Computed values

| Formula | Symmetry | Case | Functional | Remark | Result |
|---|---|---|---|---|---|
| AlAs | - | migration of the silicon interstitial, zinc-blende, neutral charge state | RPA+ on r2SCAN's orbitals | At the highest saddle the closed shell isn't the lowest electronic state; If the spin changes on the way, to 2 unpaired electrons, the barrier in r2SCAN could be as low as 0.52 eV; r2SCAN's gap at that k-point is only 0.19 eV in one structure, and the RPA is unsure at small gaps | energy barrier for migration in three dimensions 0.57 eV |
| hexagonal MoS2 | P6_3/mmc, No. 194 | migration of the germanium interstitial, bulk 2H, neutral charge state | r2SCAN | r2SCAN's barrier changed by -0.16 eV from the smaller supercell to the larger, so it may not be converged in the cell's size | migration barrier in the (0 0 1) plane 0.81 eV; E_m (3D, upper bound) 3.74 eV |
| SnTa2O6 | C2/c | Sn migration by the interstitial mechanism, charge: 2, path: the easiest | HSE06 on a learned potential's paths | - | migration barrier 0.79 eV |
| SiGe | F-43m | Fe migration by the interstitial mechanism, ordered zinc-blende, charge +1, unpaired electrons: 3 | r2SCAN | The search reached its limit of time before it had tried every likely hop, so a lower path is likelier than usual | 3D migration energy barrier E_m 0.61 eV |
| GeO2 | - | F migration by the interstitial mechanism, α-quartz, charge +1 | RPA+ on r2SCAN's orbitals | this method missed its lab check | migration barrier along [0 0 1] 1.21 eV |
| cubic Ir | Fm-3m, No. 225 | iridium-vacancy-assisted migration of iridium-site platinum, fcc | r2SCAN | - | 3D migration energy barrier E_m 2.69 eV; energy at the top of the highest solute-atom jump 2.03 eV; Q (diffusion) 4.12 eV; vacancy formation energy 1.58 eV; vacancy–solute binding energy (positive values indicate attraction) 0.16 eV |
| BN | - | migration of the zinc interstitial, hexagonal, neutral charge state | RPA+ on r2SCAN's orbitals | this method missed its lab check | migration barrier in the (0 0 1) plane 0.08 eV |
| ZrO2 | - | La migration by the interstitial mechanism, monoclinic, charge +3 | r2SCAN | this method missed its lab check | migration barrier along [1 -1 0] 1.94 eV |
| Si | - | silicon-vacancy-assisted migration of silicon-site nitrogen, diamond-cubic, 1- charge state, unpaired electrons: 2 | CCSD(T) embedded in RPA+ | The program warned of gap_may_close and lost_moment; The region's orbitals weren't clearly set apart from the rest in both structures, so the two regions may not be alike; The program warned of embedding_orbital_count_uncertain, gap_may_close and lost_moment; this method missed its lab check | energy barrier for migration in three dimensions 3.23 eV |
| ZnSe | F-43m | As migration by the interstitial mechanism, zinc-blende, charge +1 | r2SCAN | - | 3D migration energy barrier E_m 0.70 eV |
| gamma-In2Se3 | - | migration of the selenium interstitial, path: the easiest | HSE06 on a learned potential's paths | - | migration barrier 0.37 eV |
| Al2O3 | R-3c | Ni migration by the interstitial mechanism, corundum, charge 0 | r2SCAN | - | 3D migration energy barrier E_m 1.48 eV |